Computed values

BaGeSi (Pmmm) | r²SCAN | elastic stiffness C11 109 GPa | elastic stiffness C12 23.6 GPa | elastic stiffness C13 28.9 GPa | elastic stiffness C22 81.8 GPa | elastic stiffness C23 17.8 GPa | elastic stiffness C33 39.2 GPa
hafnium zirconium platinum antimonide Hf2ZrPt4Sb4 (I-42m) | r²SCAN | largest squared electromechanical coupling factor for thickness-shear vibration 0.0 % | maximum effective transverse piezoelectric stress constant of a clamped thin film 0.07 C/m² | highest figure of merit for piezoelectric energy harvesting 0.03 GPa
CaMnSbO6 (P-31c) | r2SCAN+U | Ca-3d N(EF) per eV per Ca atom 0.033 | Mn-3d N(EF) per eV per Mn atom 0.46 | Sb-5s N(EF) per eV per Sb atom 0.001 | Sb-5p N(EF) per eV per Sb atom 0.013 | O-2p N(EF) per eV per O atom 0.77
C8H5CuN7O2 (P-1) | r2SCAN+rVV10 shifted to the HSE06 gap | refractive index at 589 nm in a direction 20° from the b axis 1.64 | 589 nm refractive index along an indicatrix axis inclined at 3° to a 1.82 | index of refraction at 589 nm for light polarized perpendicular to the ab-plane 2.01
calcium gallium germanide Ca3Ga3Ge2 (Cmcm) | r²SCAN | bare intraband plasma frequency ħω_p 2.96 eV | minimum unscreened ħω_p over polarizations 1.74 eV | energy of the lowest-lying plasmon 13.20 eV | solar absorptance of an opaque sample 52 % | visible light transmittance of a 10 nm film 24 % | width of the hyperbolic frequency range 0.23 eV
PbMgF6 (R-3) | r²SCAN | average on-site force constant of Pb 482 N/m | average on-site force constant of Mg 180 N/m | average on-site force constant of F 122 N/m
magnesium zinc oxide MgZnO2 (P3m1), vacant oxygen site (VO), Wyckoff position 1a at (0, 0, 0.61), chemical potentials most favourable to the defect | r2SCAN with HSE06 band edges (remark: further charges may be stable) | formation energy at the VBM for charge state +2 -2.61 eV | formation energy at the VBM for charge state +1 -0.61 eV | formation energy at the VBM for charge state 0 1.26 eV
SrNi2Cu intermetallic (R3m) | r²SCAN | relative change in magnetic moment per unit volumetric strain, (dM/M)/(dV/V) 2.13 | bulk modulus 72.0 GPa